Computed values

Cd2ZnTe3 [P3m1]
functional: r2SCAN meta-GGA
unit-cell volume (12 atoms): 392.5 Å³

Pb3MgNb2O9 [P-3m1, no. 164]
functional: revPBE
unit-cell volume (15 atoms): 207.6 Å³

Pt2In3 [P-3m1, no. 164]
functional: PET-OMAD-S (machine-learned potential)
unit-cell volume (5 atoms): 99.17 Å³
volume per atom: 19.83 Å³

Mn4GaAl [Cmmm, no. 65]
functional: HSEsol
unit-cell volume: 131.5 Å³
number of atoms in the cell: 12

V2FeGaN [P4/mmm]
functional: DFT (PBEsol)
unit-cell volume (Z = 1): 56.33 Å³

SnPbCr2O8 [Immm]
functional: DFT (PBEsol)
unit-cell volume (24 atoms): 269.9 Å³

Th2C2Se [C2/c, no. 15]
functional: r2SCAN meta-GGA
unit-cell volume: 402.6 Å³
number of atoms in the cell: 20

ScAl3BN5 [Cm, no. 8]
functional: HSE06 hybrid DFT
unit-cell volume: 201.7 Å³
number of atoms in the cell: 20

In4Sb3P [P-43m, no. 215]
functional: DFT (PBE)
unit-cell volume: 270.1 Å³
number of atoms in the cell: 8

TaNb2Mo4W4 [C2/m]
functional: r2SCAN meta-GGA
unit-cell volume: 358.1 Å³
number of formula units Z: 2

BaSr3Po4 [Pm-3m]
functional: PBEsol+D3
unit-cell volume (8 atoms): 312.7 Å³
volume per atom: 39.09 Å³

CsNa2Sc3Se6 [Cm, no. 8]
functional: PET-OMat-S (machine-learned potential)
unit-cell volume: 635.2 Å³
number of formula units Z: 2